Computed values

Formula & Space group & Theory & Result \\
\hline
Ga$_{4}$Sb$_{3}$As & #121 & r2SCAN+rVV10 & hole mass (in the ab plane) 0.31 m_e; hole mass (along c) 0.31 m_e \\
C$_{13}$H$_{7}$Cl$_{3}$O$_{3}$ & #2 & r2SCAN+rVV10 & hole mass (along [1−10]) 4.6 m_e; hole mass (at 26° from [110]) 7.0 m_e \\
Ti$_{8}$MgO$_{16}$ & #1 & r2SCAN+U & hole mass (at 21° from [1−10]) 3.7 m_e; hole mass (at 22° from a) 4.4 m_e \\
AlMnFrF$_{6}$ & #74 & r2SCAN+U & hole mass (along b) 18 m_e \\
WTl$_{2}$OCl$_{5}$ & #107 & r2SCAN+U+rVV10 & hole mass (in the ab plane) 3.2 m_e; hole mass (along c) 1.4 m_e \\
RbBBr3 & Pnnm & r2SCAN+rVV10 & hole mass (along a) 1.5 m_e; hole mass (along c) 4.1 m_e; hole mass (along b) 11 m_e \\
MgB2O(OH)6 & P42/n & r²SCAN & hole mass (in the ab plane) 6.6 m_e; hole mass (along c) 18 m_e \\
C$_{14}$H$_{18}$N$_{2}$O$_{3}$S & #2 & r2SCAN+rVV10 & hole mass (at 3° from [111]) 10 m_e \\
VSrI$_{4}$ & #12 & r2SCAN+U+rVV10 & hole mass (at 3° from c) 3.1 m_e; hole mass (along b) 3.3 m_e; hole mass (at 3° from the normal to the bc plane) 16 m_e \\
Fe$_{2}$ZnF$_{6}$ & #136 & r2SCAN+U & hole mass (in the ab plane) 36 m_e; hole mass (along c) 10 m_e \\
ZnMgSeS & #156 & r²SCAN & hole mass (in the ab plane) 0.68 m_e; hole mass (along c) 5.4 m_e \\
PdSb2O6 & P-31m & r²SCAN & hole mass (in the ab plane) 9.6 m_e; hole mass (along c) 7.0 m_e \\